Calculated properties

* Ga2Se3 [P61], +1% biaxial strain in the (10-10) plane: r2SCAN meta-GGA average electron effective mass 0.18 m0
* cubic SiC₂N₄(100) covered by tetragonal SnO₂(110), lattice match 2: r2SCAN+rVV10 minimum interfacial distance 1.65 Å
* Cd₂Sn₂SbAs₃ [No. 5], neutral V_Sn, Sn-rich chemical potentials: r2SCAN+rVV10 (remark: ends as Sb on Sn's site beside a vacancy of Sb) ΔE_f 1.46 eV
* K₂CuMnSe₄ [No. 70]: r2SCAN+rVV10 absolute value of eQV_zz/h at the copper nucleus 1.94 MHz, Cu NQR frequency ν_NQR (highest line) 0.973 MHz, V_zz at the Mn nucleus 0.53 ×10²¹ V/m², EFG asymmetry parameter η at the Mn site 0.02, absolute value of eQV_zz/h at the manganese nucleus 4.25 MHz, Mn NQR frequency ν_NQR (highest line) 1.27 MHz
* YMn₂C₂ [No. 70]: r2SCAN meta-GGA N_4d(E_F) of Y in states/(eV·Y atom) 0.32, N_3d(E_F) of Mn in states/(eV·Mn atom) 0.69, N_2p(E_F) of C in states/(eV·C atom) 0.10
* Pb₂Sn₂S₃Te [No. 25], under uniaxial strain of -3.6% in the [100] direction: r2SCAN0 (remark: doubtful) calculated band gap 0.82 eV
* LaMgAuP₂ [No. 156]: r2SCAN shifted to the HSE06 gap long-wavelength index of refraction 3.57, ε_∞ 12.7, optical constant n at 589 nm 4.80, long-wavelength birefringence 0.086, birefringence at 589 nm 0.665, lowest photon energy with direct absorption coefficient α_dir ≥ 1 μm⁻¹ 1.52 eV
* KCu₁₆Be₇Si₈Te₃₁Br [No. 8]: HSEsol net spin moment 0.00 μB per atom